DFT results

crystal & space group & case & functional & calculated bandgap energy [eV] \\
\hline
V$_{3}$Mo$_{5}$ & P4/mmm & under biaxial strain of -1% in the (001) plane & DFT (r2SCAN) & 0.00 \\